formula & space group & case & functional & remark & result \\
\hline
two-layer AlSe & - & - & r2SCAN+rVV10 & this method failed a lab check: work of separation & interlayer separation energy 0.223 J/m² \\
MgNiP & P4/nmm & (100) surface, 11.3 Å film & SCAN+rVV10 & - & work function φ 4.3 eV \\